Computed values

DFT-PBEsol predicts that orthorhombic Al2PdCo2IrMn2 (space group Imma) has an electronic DOS in a window of about ±0.4 eV centered on the Fermi energy of 0.451 states/eV per atom, a spin polarisation in the vicinity of the Fermi level of 40.92 % and a max. atomic spin moment ms of 3.240 Bohr magnetons. r2SCAN+U+rVV10 predicts that triclinic W4PCl11 (space group P1) has a stiffness coefficient c45 of -10.3 GPa, a stiffness coefficient c46 of -0.5 GPa and a stiffness coefficient c56 of -1.3 GPa.